Calculated properties

| compound | symmetry | theory | formation energy [eV/atom] |
|---|---|---|---|
| Sr4MgZn2 | R-3m | r2SCAN | -0.06 |